First-principles data

[r²SCAN+rVV10] C16H13Br2NO (P21/m): nitrogen 2p occupation number per atom = 3.5, nitrogen 2p band centre (filled states only, valence band top at zero) = -4.36 eV, bromine 4p occupation number per atom = 5.0, bromine 4p band centre (filled states only, valence band top at zero) = -2.84 eV